DFT results

formula & space group & system & theory & remark & lattice thermal conductivity along the b axis at room temperature from the Boltzmann transport equation with a machine-learning potential [W/m-K] & lattice thermal conductivity along the c axis at room temperature (BTE, MLIP) [W/m-K] \\
\hline
tetragonal BaCuF₄ & No. 140 & temperature: 300 & Boltzmann equation in PET-OMat, on a structure that the potential relaxed and DFT didn't & without scattering by spins & 1.74 & 1.39 \\